{"formula": "Mg4SnGeSi2N8", "sg": "P1", "xc": "revTPSS", "unit cell volume [Å³]": 189.6, "number of atoms in the cell": 16, "volume per atom [Å³]": 11.85}
{"formula": "monoclinic Cu₂O₃Si", "sg": "C2", "xc": "r²SCAN", "cell volume (Z = 8) [Å³]": 587.5}
{"formula": "orthorhombic ZnGeN2", "sg": "Pna21", "xc": "GGA-PBEsol", "volume of the unit cell (Z = 4) [Å³]": 181.0}
{"formula": "SeOBrCl", "sg": "P-1", "xc": "r²SCAN+D4", "cell volume (8 atoms) [Å³]": 212.0}
{"formula": "cubic F₂Sr", "sg": "Fm3̄m", "xc": "r²SCAN+D3(BJ)-ATM", "unit cell volume (Z = 4) [Å³]": 192.6, "volume per atom [Å³]": 16.05}
{"formula": "cubic GePb₄Sn₃", "sg": "P4̄3m", "xc": "rev-vdW-DF2", "unit cell volume [Å³]": 312.3, "number of formula units Z": 1, "volume per atom [Å³]": 39.04}
{"formula": "tetragonal Ac₂Ba₂CrFeO₁₂Ti₂", "sg": "I4̄2d", "xc": "r²SCAN", "volume of the unit cell (Z = 4) [Å³]": 1006, "volume per atom [Å³]": 12.57}
{"formula": "tetragonal HfMoNiTi", "sg": "P4mm", "xc": "GGA-PBEsol", "unit cell volume (4 atoms) [Å³]": 61.79}